CHGNet 0.3.0 (machine-learned potential) predicts that AuFeNi2 in #166 has a cell volume (hexagonal axes) of 159.5 Å³, a number of atoms in the cell of 12 and a volume per atom of 13.29 Å³.